First-principles data

Crystal  Theory  Conduction-band edge of Zn0.3125Cd0.6875Te above that of Zn0.0625Cd0.5625Mg0.375Te [eV]  Valence-band edge of Zn0.0625Cd0.5625Mg0.375Te above that of Zn0.3125Cd0.6875Te [eV]  Calculated energy gap of Zn0.0625Cd0.5625Mg0.375Te [eV]  Calculated energy gap of Zn0.3125Cd0.6875Te [eV]
Zn0.0625Cd0.5625Mg0.375Te/Zn0.3125Cd0.6875Te on CdTe(001)  HSE06 with spin–orbit coupling  -0.237  -0.296  1.820  1.288